DFT results

Calculations on a (131)-oriented Sc6Ge2CSe3 surface [C2/m] with r2SCAN meta-GGA (remark: on (131), with the saddle 0.26 eV below the gas) yield a barrier to splitting gaseous NH3 in r2SCAN of 0.00 eV.
Calculations on a (10-14)-oriented CaTaN2 surface [R-3m] with r2SCAN meta-GGA (remark: on (10−14), with the saddle 0.14 eV below the gas) yield a barrier to splitting gaseous NH3 in r2SCAN of 0.00 eV.